Simulation summary

Ta7S12 (space group C2/m) by r²SCAN+rVV10 → conventional cell volume 704.9 Å³, number of atoms in the cell 38
MnFeO4 (space group Pmn2_1, no. 31) by r²SCAN+U → volume of the unit cell (12 atoms) 124.2 Å³
CuIn5Se8 (space group P-42m, no. 111) by r²SCAN+rVV10 → unit-cell volume (14 atoms) 384.6 Å³, volume per atom 27.47 Å³
alpha-BiI by r²SCAN+rVV10 → cell volume V 1288 Å³, number of atoms in the cell 32
AgRbLi2Te2 (space group P4mm) by GGA-PBEsol → conventional cell volume (Z = 1) 168.2 Å³
InAl3P3Bi (space group P3m1, no. 156) by DFT-LDA → unit cell volume (Z = 1) 188.4 Å³
ZrGe2 (space group Cmcm, no. 63) by r²SCAN → conventional cell volume 219.1 Å³, number of atoms in the cell 12
HgSbNI2 (space group Amm2, no. 38) by DFT-LDA → unit-cell volume (Z = 2) 304.2 Å³, volume per atom 30.42 Å³
BaPtN (space group P4_2/mmc, no. 131) by SevenNet-l3i5 (machine-learned potential) → unit cell volume (6 atoms) 125.2 Å³
La6BiAs3P2 (space group C2/m) by r²SCAN+rVV10 → conventional cell volume 718.8 Å³, number of formula units Z 2, volume per atom 29.95 Å³
LiCuS (space group F-43m, no. 216) by r²SCAN → unit-cell volume (Z = 4) 169.2 Å³
RuNiGe2 (space group P2_1, no. 4) by MACE-MPA-0 (machine-learned potential) → unit cell volume (Z = 2) 109.4 Å³
Sn4SeS3 (space group Cm, no. 8) by r²SCAN+rVV10 → unit cell volume 399.7 Å³, number of atoms in the cell 16
LiV2Br6 (space group P312, no. 149) by r²SCAN+U → volume of the conventional unit cell (Z = 1) 219.2 Å³
PdPt5Fe2 (space group I4/mmm, no. 139) by GGA-PBEsol (remark: not the ground state) → unit-cell volume 228.7 Å³, number of formula units Z 2
D022 VAl3 by DFT-LDA → unit-cell volume (8 atoms) 112.3 Å³